crystal	symmetry	functional	result
Cs₄NpBr₇	C2/m, no. 12	r²SCAN+U	cell volume V 1098 Å³; number of formula units Z 2
TaW3Mo4	Pmm2	HSEsol	unit-cell volume 126.4 Å³; number of formula units Z 1
Sr₄Te₃Se	Pm-3m, no. 221	SevenNet-0 (machine-learned potential)	volume of the conventional unit cell 290.9 Å³; number of formula units Z 1
CeDyS₃	P2₁/m, no. 11	DFT-r2SCAN	unit cell volume (40 atoms) 937.2 Å³
HfV₃Si₂C₂	P3m1, no. 156	DFT-r2SCAN	unit cell volume 97.70 Å³; number of formula units Z 1; volume per atom 12.21 Å³
AuPN₂	I-42d, no. 122	DFT-r2SCAN	unit cell volume 178.5 Å³; number of atoms in the cell 16
RbBa2Br5	I4/mcm	r²SCAN+rVV10	cell volume V 1121 Å³; number of atoms in the cell 32
W₅Ag	Cmmm, no. 65	BLYP	cell volume V (Z = 2) 204.6 Å³; volume per atom 17.05 Å³
GeSiO₄	Imm2, no. 44	DFT-PBEsol	volume of the conventional unit cell 455.7 Å³; number of formula units Z 4
CdTe₅	P2/m, no. 10	AM05	cell volume (6 atoms) 183.2 Å³
YRh₂PdB	P4/mmm, no. 123	DFT-r2SCAN	unit cell volume 74.10 Å³; number of formula units Z 1
CoNiPd₂As₂	Ibam, no. 72	DFT-r2SCAN	unit cell volume (Z = 4) 333.4 Å³
CsCNSe	Pnma, no. 62	MACE-MPA-0 (machine-learned potential)	unit cell volume 503.3 Å³; number of formula units Z 4
AlTaO₄ (aluminum tantalate)	P1, no. 1	DFT-PBE	unit cell volume 308.4 Å³; number of formula units Z 4
SrGe₂Te₃	Immm, no. 71	DFT-r2SCAN	unit cell volume 369.5 Å³; number of formula units Z 2
3R-tantalum carbosulfide	-	PBE+D3(BJ)	unit cell volume (hexagonal axes, 15 atoms) 231.0 Å³; volume per atom 15.40 Å³
ThHg₆	P4/mmm, no. 123	DFT-r2SCAN	cell volume V 179.7 Å³; number of formula units Z 1; volume per atom 25.67 Å³
Bi₂CuInSe₅	Cmc2₁, no. 36	r²SCAN+rVV10	cell volume 910.4 Å³; number of atoms in the cell 36
Ti₄TaNb₂Al₉	Pmmm, no. 47	DFT (LDA)	unit cell volume (16 atoms) 249.2 Å³; volume per atom 15.58 Å³
Hg₂SiF₆	P2₁2₁2₁, no. 19	r²SCAN+rVV10	cell volume V 512.3 Å³; number of formula units Z 4; volume per atom 14.23 Å³
YAlN₂	P-6m2, no. 187	DFT-PBEsol	cell volume V 55.20 Å³; number of formula units Z 1; volume per atom 13.80 Å³
SrAl	R-3m	r²SCAN+D3(BJ)	volume of the unit cell (hexagonal axes, Z = 6) 436.7 Å³
monoclinic erbium nickelate	-	r²SCAN+U	unit cell volume 207.4 Å³; number of atoms in the cell 20; volume per atom 10.37 Å³
CsZn₂InCl₈	R-3, no. 148	r²SCAN+rVV10	unit cell volume (hexagonal axes, 36 atoms) 936.0 Å³